Simulation summary

Mg₃Ni₂Cu (Cmmm) | r2SCAN meta-GGA | unit cell volume: 170.2 Å³ | number of formula units Z: 2
Ag2Pb2S3 (C2/m) | PET-OMAD-S (machine-learned potential) | unit cell volume: 332.6 Å³ | number of formula units Z: 2
FePt₂AuO₆ (Cmmm) | r2SCAN+U | unit cell volume (20 atoms): 233.4 Å³ | volume per atom: 11.67 Å³
Y₂Si₂O₇ (Fd3̄m) | OFR2 | unit cell volume: 886.8 Å³ | number of atoms in the cell: 88 | volume per atom: 10.08 Å³
perovskite-type DyRh₃B | r2SCAN meta-GGA | unit cell volume (5 atoms): 72.35 Å³
BaPbSe2 (R-3m) | r2SCAN meta-GGA | unit cell volume (hexagonal axes): 396.3 Å³ | number of atoms in the cell: 12 | volume per atom: 33.03 Å³
SrHfSb₆ (P4/mmm) | PET-OMat-S (machine-learned potential) | unit cell volume (Z = 1): 218.4 Å³
Sr5Ge2N6 (C2/m) | r2SCAN meta-GGA | unit cell volume: 459.2 Å³ | number of formula units Z: 2